DyRh2Si2 (I4/mmm), (100) surface, 4.0 Å film by DFT (PBEsol) -> magnetization M 0.9 μ_B/atom
TiRh2Sn (I4/mmm), Mn substituting for Ti, 1 in 8 by r2SCAN meta-GGA -> substitution energy E_sub 0.8 eV
GaIrNiLa2 (P4/nmm) by r2SCAN meta-GGA -> per-atom electron population of the occupied La(5d) states 2.1, La 5d-band center vs. EF (occupied states) -2.37 eV, per-atom electron population of the occupied La(4f) states 0.2, La 4f-band center vs. EF (occupied states) -1.90 eV, per-atom electron population of the occupied Ni(3d) states 8.8, Ni 3d-band center vs. EF (occupied states) -1.89 eV
HfO2 (Pca21), Li on Hf's site by DD-RSH-CAM (remark: further charges may be stable) -> (3-/1-) defect level above the top of the valence band 2.43 eV, (3-/1-) defect level below the bottom of the conduction band 4.75 eV
Bi2Ni2Pd2Zr3As2 (Pm), lattice fixed to that of Zr3Pd2Ni2Bi2Sb2 by DFT (PBEsol) (remark: doubtful: a control may not isolate what it is meant to, or may not be quite as described) -> electronic density of states near the Fermi level (within about 0.4 eV) 0.500 states/eV per atom
PtPd2CoTe6 (R-3) by HISS -> electronic density of states near the Fermi level (within about 0.2 eV) 0.309 states/eV per atom
Cr2MnO8 (P-3) by HSE06 hybrid DFT -> computed direct gap Eg^dir 2.95 eV
GeSbTe glass (atomic ratio Ge:Sb:Te = 32:33:35) by r2SCAN+rVV10 (remark: a learned potential made the glass; this method failed its lab check; its conductivities tend to be low) -> thermal conductivity at 600 K from Allen-Feldman theory 0.160 W/m-K
C14H12N4 (P-1) by r2SCAN+rVV10 -> me* 4.90 m_e
CeOAt (P4/nmm) by r2SCAN+rVV10 -> per-atom electron population of the occupied Ce(5d) states 1.3, occupied Ce 5d band centre relative to the VBM -4.75 eV, per-atom electron population of the occupied Ce(4f) states 1.2, occupied Ce 4f band centre relative to the VBM -0.41 eV, per-atom electron population of the occupied O(2p) states 4.7, occupied O 2p band centre relative to the VBM -4.75 eV
CaxPb1−xTiO3 (x = 0.5)/SrxCa1−xTiO3 (x = 0.5) heterostructure grown on SrTiO3(001) by a dielectric-dependent hybrid + spin-orbit coupling (remark: this method failed a lab check: barrier for electrons) -> electron barrier from Ca0.5Pb0.5TiO3 into Sr0.5Ca0.5TiO3 0.131 eV
Cu6Zn5Ge (P2/m), neutral Cu vacancy (next to 4 Cu, 2 Ge and 6 Zn), 24-atom cell, from the pure elements by r2SCAN+SOC (remark: doubtful: it includes the strain energy of another functional's geometry) -> E_f 0.4 eV
Y4RhAg (F-43m) by r2SCAN meta-GGA -> bulk elastic modulus 62 GPa
Rb6SeI4 (R-3c) by r2SCAN meta-GGA -> computed bandgap 2.1 eV
RuFeV2 (P4/mmm) by r2SCAN meta-GGA -> V 3d partial density of states at the Fermi level per eV per V atom 1.34, Fe 3d partial density of states at the Fermi level per eV per Fe atom 0.55, Ru 4d partial density of states at the Fermi level per eV per Ru atom 0.43
AlInLi2Se3S (Cm) by r2SCAN+D3(BJ)-ATM -> formation energy from the elements -1.2 eV/atom
type-B NiSi2 contact on Si(111), NiSi2(111)∥Si(111), with S dopant atoms on interfacial Si sites, areal density 1.95 × 10¹⁴ cm⁻² by r2SCAN meta-GGA (remark: a lone dopant may differ; an idealized interface; this method failed its lab check) -> relative energy (Si site in bulk-like NiSi2 vs. main interface site) 1.16 eV
In2AuCuTe4 (I-4) by r2SCAN+rVV10 -> Fermi-level DOS including spin-orbit effects 0.007 per eV per atom
Zr4Nb2Al3C3 (C2/c) by r2SCAN meta-GGA -> average net Bader charge per Zr atom 1.56 e, average net Bader charge per Nb atom 1.09 e, average net Bader charge per Al atom -0.76 e, average net Bader charge per C atom -2.05 e
Sc2Pt4GaSi (Amm2) by r2SCAN meta-GGA -> ρλ product along the least favorable axis 38.8 ×10⁻¹⁶ Ω m²
Lu2CCl2 (R-3m), at 1.5 GPa by r2SCAN+D3(BJ) -> relative change in volume ΔV/V0 -3.336 %
Cd2TeSe (P3m1) by r2SCAN+rVV10 and r2SCAN -> maximum longitudinal piezoelectric stress coefficient 0.24 C/m2, maximum d33 over all directions 6.8 pC/N, max. shear d coefficient 12.5 pC/N, absolute value of the hydrostatic piezoelectric charge coefficient 0.0 pC/N, maximum longitudinal piezoelectric voltage coefficient g33* 74.1 mV m/N, highest electromechanical coupling constant K² (thickness mode) 0.8 %
SrMgPtGe2 (I-4m2), +2.25% biaxial strain in the (001) plane, other dimensions held by HSE12 (remark: without LO-TO splitting) -> ω_max(Γ) 274 cm^-1
amorphous Al3O3N, O vacancy by HSE06 hybrid DFT (remark: this method missed its lab check in oxides; a learned potential made the glass) -> site-to-site standard deviation of the vertical transition level (+1 → +2) relative to the valence band maximum 0.62 eV, site-to-site standard deviation of the vertical transition level (+1 → 0) relative to the valence band maximum 0.57 eV, site-to-site standard deviation of the vertical transition level (0 → +1) relative to the valence band maximum 0.81 eV, site-to-site standard deviation of the vertical transition level (-1 → 0) relative to the valence band maximum 0.27 eV, site-to-site standard deviation of the vertical transition level (-2 → -1) relative to the valence band maximum 0.43 eV